trigonal BaCeCu2Cl8 (P-3) / HSE06 / calculated smallest direct band-gap energy E_g,dir: 1.50 eV / calculated E_g (with SOC): 1.31 eV / calculated lowest direct energy gap with spin–orbit effects: 1.32 eV
KScSiSe2S2 (P21) / HSEsol / calculated minimum direct band gap: 2.952 eV
GeSb2Te4 (R3m), Sb on Ge's site, in the growth that favours it most / r2SCAN+rVV10 with HSE06 band edges / E_form at the VBM (q = +1): 0.10 eV / E_form at the VBM (q = 0): 0.51 eV
Mo0.125Al0.875P (F-43m), substitutionally disordered alloy / r2SCAN / mean magnitude of m_s(Mo) inside atomic spheres: 0.70 μ_B
trigonal Fe2Ge(11-21) surface (P-3m1) / r2SCAN (remark: perhaps lowered by a distortion) / surface formation energy: 1.17 J m⁻²
trigonal Ga5B3N7P (P3m1) / r2SCAN+rVV10 / average volume per atom: 10.4 Å³ per atom
orthorhombic Ga5P3Se3 (Pmm2) / HSE06 + spin-orbit coupling / Seebeck coefficient along a at zero doping and T = 900 K: -246 μV K⁻¹ / undoped b-axis Seebeck coefficient at 900 K: -1068 μV K⁻¹ / undoped thermopower at 900 K with ∇T along c: -767 μV K⁻¹
film of In (101) on LaCuOSe (100) / r2SCAN+rVV10 (remark: this method failed a lab check: work of separation) / work of separation: 0.76 J m⁻²